DFT results

Within r2SCAN+rVV10, 4Ha-NbSe2 is found to have an E_above_hull of 25 meV per atom, a cohesion energy of 5.04 eV atom⁻¹, an electronic DOS g(E_F) of 0.56 per eV per atom, a bare Sommerfeld coefficient of 3.99 mJ/(mol K²) and a crystal density of 6.20 g/cm³. As measured, NbSe2 (P-6m2) has a density of 6.28 g/cm³ (layered hexagonal). As measured, NbSe2 (P63/mmc) has a Sommerfeld coefficient of 20.49 mJ/(mol K²). Rh1 Sc2 Zr1 (#44) was studied in DFT-r2SCAN, where its E_above_hull equals 58 meV per atom, its cohesion energy equals 5.29 eV atom⁻¹, its electronic DOS g(E_F) equals 0.80 per eV per atom, its bare Sommerfeld coefficient equals 7.52 mJ/(mol K²) and its crystal density equals 5.79 g/cm³.